Calculated properties

Compound  Space group  Functional  Remark  Result
Ag2 Ba2 S2 Se1  C2/m, monoclinic  vdW-DF3-opt2  -  unit cell volume 391.3 Å³; number of atoms in the cell 14; volume per atom 27.95 Å³
Cu1 Hg1 Ta1  P4/nmm, tetragonal  PBEsol  -  volume of the conventional unit cell 100.9 Å³; number of formula units Z 2
Ba3 Ca1 Ge2  P21/m, monoclinic  r2SCAN+rVV10  -  unit-cell volume 423.8 Å³; number of formula units Z 2
As3 Cd2 P1 Si2  C2, monoclinic  HSE06  -  cell volume (16 atoms) 372.0 Å³
Mg5AgAuZn5  Pm  PBE  -  unit cell volume (Z = 1) 219.1 Å³
NiAs-type magnesium sulphide  -  r2SCAN+D4  -  unit-cell volume 69.95 Å³; number of atoms in the cell 4
caesium germanium chloride  P212121, orthorhombic  r2SCAN+rVV10  -  volume of the unit cell (20 atoms) 624.8 Å³; volume per atom 31.24 Å³
Ca1 In1 Se2  P4/mmm, tetragonal  r2SCAN+rVV10  -  unit cell volume 101.7 Å³; number of formula units Z 1; volume per atom 25.43 Å³
TmVTeO6  P-421m  r2SCAN+rVV10  -  volume of the conventional unit cell (Z = 2) 229.9 Å³
ScZrSi2Sb2  P4mm  PBEsol  -  conventional cell volume (6 atoms) 119.5 Å³
Al1 Au1 Co1  P3m1, trigonal  EAM (force field)  doubtful: it relaxed to a cell whose proportions differ from the given one's by over 8%  volume of the unit cell 45.12 Å³; number of atoms in the cell 3
Ag1 Cu2 Fr1 Se2  C2/m, monoclinic  r2SCAN+rVV10  -  volume of the unit cell 369.6 Å³; number of atoms in the cell 12; volume per atom 30.80 Å³
KRbLaYTe4  P2/m  HISS  -  volume of the conventional unit cell 308.3 Å³; number of atoms in the cell 8
strontium nitride  R-3c, rhombohedral  r2SCAN  -  volume of the conventional unit cell (hexagonal axes, Z = 6) 676.0 Å³
S1 Se7 Zr4  R3m, rhombohedral  HSE06  -  cell volume V (hexagonal axes) 939.6 Å³; number of formula units Z 3
Si4 Ti3 V2  P21/c, monoclinic  PET-OMat-S (machine-learned potential)  -  cell volume 260.8 Å³; number of formula units Z 2
Au1 O1 Tm3  Pm-3m, cubic  PBE  -  conventional cell volume (Z = 1) 99.00 Å³
Br2 Ca1 I2 Rb2  I4/mmm, tetragonal  rev-vdW-DF2  -  unit cell volume 584.7 Å³; number of formula units Z 2
Co9 In2 La1  P4/mbm, tetragonal  PBE  -  volume of the conventional unit cell 339.6 Å³; number of formula units Z 2
Pd1 Ru1 V6  Pm-3, cubic  SevenNet-0 (machine-learned potential)  -  unit cell volume (8 atoms) 110.1 Å³
Mg3 O1 Sc6  R-3m, rhombohedral  r2SCAN  -  unit cell volume (hexagonal axes) 1283 Å³; number of formula units Z 6
Ga1 In1 Pd1 Yb1  Pnma, orthorhombic  r2SCAN  -  volume of the unit cell (16 atoms) 324.8 Å³
In2 O7 W2  P21/c, monoclinic  r2SCAN  -  unit cell volume (22 atoms) 338.4 Å³
La2 O4  P-1, triclinic  r2SCAN  -  cell volume V 109.0 Å³; number of atoms in the cell 6; volume per atom 18.17 Å³